Crystal & Space group & Functional & Result \\
\hline
KLiRuCl6 & P-31c & r2SCAN+rVV10 & volume of the conventional unit cell 464.2 Å³; number of atoms in the cell 18 \\
HfS4V & #10 & PBE+D3(BJ) & volume of the conventional unit cell (6 atoms) 113.2 Å³ \\
AgCuZr & #107 & r²SCAN & volume of the conventional unit cell (6 atoms) 102.4 Å³ \\
LaNi2BO6 & R32 & GGA-PBE & volume of the conventional unit cell (hexagonal axes, 30 atoms) 310.7 Å³ \\
HfTa3V4 & P4/mmm & r²SCAN & volume of the conventional unit cell (Z = 1) 129.5 Å³ \\
In4S3 & #58 & r2SCAN+rVV10 & volume of the conventional unit cell 710.1 Å³; number of formula units Z 4 \\
BaCa5Ga2O2 & #139 & GGA-PBEsol & volume of the conventional unit cell (20 atoms) 452.7 Å³; volume per atom 22.64 Å³ \\
C2N3Nb4V & #187 & GGA-PBEsol & volume of the conventional unit cell (10 atoms) 104.6 Å³ \\